First-principles data

Within HSE06, tetragonal U$_{2}$Na$_{2}$O$_{5}$F$_{2}$ [I4/mmm, #139] is found to have a largest absolute integrated magnetization in any U atomic sphere of 0.88 Bohr magnetons.

Within DD-RSH-CAM, H at an interstitial site ($\mathrm{H_{i}}$) in monoclinic calcium thiocyanate [C2/c, #15] is found to have a (1+/1-) thermodynamic transition level above the valence band edge of 2.92 eV and a (1+/1-) thermodynamic transition level below the conduction band edge of 3.01 eV.

orthorhombic IrGd$_{3}$ [Pnma, #62] was studied in r2SCAN, where its net magnetic moment μ equals 5.75 μ_B/atom.

La5PdGa4 [P4/mmm] was studied in r2SCAN, where its number of electrons in occupied 4s states per Ga atom equals 1.2, its normalized first moment of the occupied Ga 4s projected density of states about E$_{F}$ equals -5.94 eV, its number of electrons in occupied 4p states per Ga atom equals 1.9 and its normalized first moment of the occupied Ga 4p projected density of states about E$_{F}$ equals -1.48 eV.

Within G0W0@r2SCAN, defect chalcopyrite ZnGa2S4 [I-4] (on the r2SCAN structure) is found to have a theoretical direct band gap of 4.01 eV.

monoclinic TiRhMnS$_{4}$ [Cm, #8] was studied in r2SCAN, where its mean atoms-in-molecules (AIM) charge on Mn equals 1.25 e, its mean atoms-in-molecules (AIM) charge on Rh equals 0.49 e, its mean atoms-in-molecules (AIM) charge on Ti equals 1.76 e and its mean atoms-in-molecules (AIM) charge on S equals -0.88 e.

Within EDIP (force field), open-framework silicon (Si24) [Cmcm, #63] (+1% biaxial strain parallel to (010)) is found to have a lowest zone-center optical phonon frequency (negative if imaginary) of 20.93 cm^-1.

Within r2SCAN+rVV10, triclinic C$_{12}$H$_{19}$BO$_{4}$ [P-1, #2] is found to have a hole effective mass along [100] of 2.0 m_0 and an effective hole mass along a direction tilted 7° from the c axis of 26 m_0.

Within r2SCAN+U, tetragonal NbTaFeO$_{6}$ [P4$_{2}$nm, #102] is found to have a net magnetic moment μ of 0.00 μ_B/atom.

Within r2SCAN, a random alloy of Ti$_{x}$Cr$_{1-x}$Rh$_{3}$ (x = 0.25) [Pm-3m, #221] is found to have a volume of 13.7 Å³ per atom.

Within r2SCAN, orthorhombic Pt$_{5}$Ta(100) surface [Cmmm, #65] (9.8 Å thick film) is found to have a surface energy γ of 2.36 J/m^2.

orthorhombic PtNi$_{2}$Co$_{5}$ [Pmmn, #59] was studied in r2SCAN, where its μ_0M_s equals 1.43 T and its DOS spin polarization at E$_{F}$ equals -59 %.